| Formula | Symmetry | Case | Method | Remark | Result |
|---|---|---|---|---|---|
| CuIBr3 | P-1 | - | r2SCAN+rVV10 shifted to the HSE06 gap | - | computed onset energy in excess of the band gap E<sub>g</sub> 0.23 eV; E<sub>onset</sub> (direct absorption, α = 10/μm) 1.69 eV; limiting efficiency of a 0.5-micrometre-thick solar cell based on the direct absorption spectrum 26.2 % |
| Au1 Na1 O8 S2 | P2<sub>1</sub>/c | - | r2SCAN | - | computed E<sub>gap</sub> 2.3 eV |
| F15 Nb1 O1 Sn6 | Cc | - | r2SCAN | - | average QTAIM charge of Sn 1.62 e; average QTAIM charge of Nb 3.02 e; average QTAIM charge of O -1.11 e; average QTAIM charge of F -0.78 e |
| AsTeS3 | P21/c | - | r2SCAN+rVV10 | - | energy above hull (E<sub>hull</sub>) 113 meV/atom; cohesive energy 2.93 eV/atom; density ρ 3.75 g/cm3; formation enthalpy with spin-orbit coupling 0.032 eV/atom |
| Ti4InSiC2 | P-6m2 | B substituting for C, 1 in 8 | PET-MAD-S 1.6 (machine-learned potential) | - | substitutional energy 1.4 eV |
| C<sub>12</sub>H<sub>20</sub>CoN<sub>6</sub>O<sub>8</sub>S<sub>2</sub> | C2/m | - | r2SCAN+rVV10 | - | hole effective mass along the a axis 13 m_0; b-axis hole mass m<sub>h</sub>,b 21 m_0 |
| Cr1 Cs1 Te3 Zn1 | P2<sub>1</sub>/m | - | r2SCAN+rVV10 | - | mean-field estimate of the ordering temperature 414 K; Curie–Weiss temperature 414 K; bandwidth of the spin-wave dispersion 109 meV |
| Al (100) deposited on SrBi<sub>2</sub>Ta<sub>2</sub>O<sub>9</sub> (100) | - | - | r2SCAN+rVV10 with HSE06 band edges | this method failed a lab check: a barrier's change between two metals on one substrate | electron Schottky barrier 0.11 eV; hole Schottky barrier 3.62 eV |
| Bi1 In3 O8 Sr2 | R3m | - | r2SCAN shifted to the HSE06 gap | - | E<sub>onset</sub> (direct absorption, α = 1/μm) 3.55 eV; computed onset energy in excess of the band gap E<sub>g</sub> 0.03 eV; E<sub>onset</sub> (direct absorption, α = 10/μm) 4.09 eV; α at 589 nm (direct transitions only) 0.00 per μm; limiting efficiency of a 0.5-micrometre-thick solar cell based on the direct absorption spectrum 1.0 % |
| pseudobrookite-type Sc<sub>2</sub>TiO<sub>5</sub> | - | neutral missing Sc atom, μ_Sc at the Sc-rich limit | r2SCAN | - | formation energy E<sub>f</sub> 12.7 eV |
| Cs2TiBr4Cl2 | C2/m | - | HSE06 | - | computed min. direct gap 2.78 eV; computed E<sub>g</sub>^SOC 2.72 eV |
| Al2 Ta3 | P4<sub>1</sub>32 | - | r2SCAN | - | ε<sub>2</sub>^inter(3 eV) 20; ε<sub>2</sub>^inter(5 eV) 9.2 |
| Ir2 Tc1 W1 | Cmcm | - | r2SCAN | - | average QTAIM charge of W 1.10 e; average QTAIM charge of Tc 0.35 e; average QTAIM charge of Ir -0.73 e |
| Ge4 Hf2 Ni4 Ti1 | Immm | - | r2SCAN | - | computed E<sub>gap</sub> 0.0 eV |
| Al5 La1 Mn2 | I4/mmm | at the lattice parameters of HfMn<sub>2</sub>Al<sub>5</sub> | PBEsol | - | average DOS within approximately ±0.4 eV of the Fermi level 0.580 states/eV per atom; maximum local spin moment 1.962 μB |
| Ca1 Ga1 La1 Ni1 | Amm2 | - | r2SCAN | - | incompressibility 46 GPa |